{"formula": "1T-HfTe2", "sg": "P-3m1", "xc": "PBE with spin-orbit coupling", "inversion energy at the PBE level (positive for normal, negative for inverted ordering) [eV]": 0.05}